First-principles data

| Formula | Space group | System | expt. | Functional | Remark | Result |
|---|---|---|---|---|---|---|
| In5As3S3 | Pm, #6 | - | - | DFT-PBEsol | - | theoretical widest DOS gap near the Fermi level E_F 0.220 eV; theoretical gap between the highest occupied and lowest unoccupied levels 0.220 eV |
| Mg6NiRh5 | Immm, #71 | - | - | DFT-r2SCAN | - | ε_2 at 0.5 eV excluding the intraband (Drude) term 37; ε_2 at 0.75 eV excluding the intraband (Drude) term 21; ε_2 at 1 eV excluding the intraband (Drude) term 13; ε_2 at 1.25 eV excluding the intraband (Drude) term 11; ε_2 at 1.5 eV excluding the intraband (Drude) term 14; ε_2 at 2 eV excluding the intraband (Drude) term 14 |
| molybdenum mononitride (MoN) | P6_3/mmc, #194 | at 300 K | - | DFT-r2SCAN | - | third-order force as a percentage of the second-order force for classical thermal displacements 14; % of heat-carrying phonon scattering from 4ph processes 11; 100 × κ_C/(κ_P + κ_C) 1 |
| amorphous B2Si2O7 gate dielectric on GaN | - | - | - | r2SCAN with hybrid band edges | a learned potential made the glass; this method failed a lab check: barrier for electrons | electron injection barrier 4.14 eV |
| calcium thiogallate (CaGa2S4) | Fddd, #70 | substitutional Ni impurity at the Ga site, site 32h at 0.12 0.26 0.75 | - | DFT-HSE06 | - | donor level (1+/0) above E_v 0.21 eV; donor level (1+/0) below E_c 3.74 eV; acceptor level (0/1-) above E_v 0.89 eV; acceptor level (0/1-) below E_c 3.06 eV; double acceptor level (1-/2-) above E_v 3.36 eV; double acceptor level (1-/2-) below E_c 0.59 eV |
| ScZrN2 | P4/mmm, #123 | -1% uniaxial strain along [110] | - | DFT-r2SCAN | - | strain averaged over the two transverse directions 0.181 % |
| HfTa2N | P4/nmm, #129 | (110) surface | - | the study of adsorption in HSE06+D4 (starting from r2SCAN's structures) | - | adsorption energy ΔE_H calculated with HSE06+D4 -1.356 eV |
| Hf2TiSe4Te2 | P3m1 | +2.25% shear strain between [11-20] and [0001] | - | r2SCAN+D3(BJ) | - | mean nearest-neighbour distance 2.672 Å; minimum first-shell distance around Hf 2.641 Å; longest center-to-vertex distance in the Hf coordination polyhedron 2.869 Å |
| anatase titanium dioxide | - | - | band gap = 3.2 eV (anatase, bulk) | optB88-vdW | - | theoretical band gap 2.1 eV |
| ZrMoMn | Imma | - | - | time-dependent r2SCAN | - | TDDFT principal electron energy-loss peak position 20.2 eV |
| Sr2ScGaO5 | Ima2 | - | - | DFT-r2SCAN | - | 2p orbital population per O atom (occupied states) 5.1; O 2p-band center vs. VBM (occupied states) -1.90 eV |
| MnPdAs6 | C2/m, #12 | - | - | DFT-r2SCAN | - | shortest Mn–As bond length 2.45 Å; minimum As–As interatomic distance 2.49 Å; shortest Pd–As bond length 2.50 Å |
| Zr4N3 | R-3m | - | - | DFT-PBEsol | without LO-TO splitting | highest optical phonon frequency at Γ 524 1/cm |
| La5Ni2As | I4/mcm | - | - | DFT-r2SCAN | - | cell volume per atom 27 Å³/atom |
| Bi2InGaO6 | P2_1/c, #14 | - | - | DFT-r2SCAN | - | shortest Ga–O bond length 2.00 Å; shortest In–O bond length 2.18 Å; shortest Bi–O bond length 2.24 Å |
| TiCo4Ir | F-43m, #216 | - | - | DFT-r2SCAN | - | theoretical band gap 0.0 eV |